When orthorhombic La₂GeS₅ (Pbam) is calculated with GGA-PBEsol, the volume of the conventional unit cell is 333.8 Å³, the number of formula units Z is 2 and the volume per atom is 20.86 Å³.
When trigonal Mg₃ZnO₄ (P3m1) is calculated with DFT-LDA, the unit cell volume is 93.70 Å³, the number of formula units Z is 1 and the volume per atom is 11.71 Å³.
When AgAuZn4 (C2/m) is calculated with r2SCAN meta-GGA, the unit cell volume is 180.5 Å³ and the number of atoms in the cell is 12.
We ran CHGNet 0.3.0 (machine-learned potential) on IrAg7 (Fm-3m) and found that its cell volume is 555.4 Å³ and its number of atoms in the cell is 32.
We ran HSE06 hybrid DFT on ScIr2Pb (Fm-3m) and found that its cell volume V (16 atoms) is 277.6 Å³ and its volume per atom is 17.35 Å³.
We ran r²SCAN+rVV10 on tetragonal ScPtC₂ (P4/nmm) and found that its unit-cell volume (Z = 2) is 98.41 Å³.
We ran r²SCAN+rVV10 on tetragonal Ba₁₃Hg₂Te₁₃ (I4/mmm) and found that its unit cell volume (Z = 2) is 2348 Å³ and its volume per atom is 41.92 Å³.
We ran r²SCAN+U on triclinic Ba₂SmMoO₆ (P-1) and found that its conventional cell volume (Z = 1) is 153.6 Å³.
When tetragonal LaAg₃Au (I4mm) is calculated with r2SCAN meta-GGA, the volume of the conventional unit cell (10 atoms) is 222.5 Å³.
When 2H-tungsten(IV) sulfide is calculated with r²SCAN+rVV10, the cell volume V (Z = 2) is 118.3 Å³.
We ran PET-OMat-S (machine-learned potential) on tetragonal Ba₂Au₅SbAs₂ (P-4m2) and found that its volume of the conventional unit cell (Z = 1) is 260.4 Å³.
We ran GGA-PBEsol on hexagonal Mg₃RuGa₃Ge₂ (P-62m) and found that its unit cell volume is 153.7 Å³ and its number of atoms in the cell is 9.